CrB-type HfAl (Cmcm); the bands' velocities (r2SCAN, with PBEsol's spin-orbit correction); plasma energy ħω_p calculated with r2SCAN, including any SOC shift: 4.74 eV
hexagonal Hf3VB8 (P6/mmm, No. 191), spin-orbit: if heavy; the bands' velocities (r2SCAN, with PBEsol's spin-orbit correction); plasma energy ħω_p calculated with r2SCAN, including any SOC shift: 4.62 eV
alpha-hafnium metal; the bands' velocities (r2SCAN, with PBEsol's spin-orbit correction); plasma energy ħω_p calculated with r2SCAN, including any SOC shift: 4.10 eV
rhombohedral Hf2ZrB2C2 (R-3m, No. 166), spin-orbit: if heavy; the bands' velocities (r2SCAN, with PBEsol's spin-orbit correction); plasma energy ħω_p calculated with r2SCAN, including any SOC shift: 4.03 eV
hexagonal ThSi2 (thorium disilicide) (P6/mmm, No. 191); the bands' velocities (r2SCAN, with PBEsol's spin-orbit correction); plasma energy ħω_p calculated with r2SCAN, including any SOC shift: 5.40 eV